I4/mmm Sr2TiO4(110) on P-3m1 CaZn2As2(10-11) by r2SCAN+rVV10 with HSE06 band edges => ΔEv (Sr₂TiO₄ relative to CaZn₂As₂) -3.46 eV, ΔEc (Sr₂TiO₄ relative to CaZn₂As₂) -1.14 eV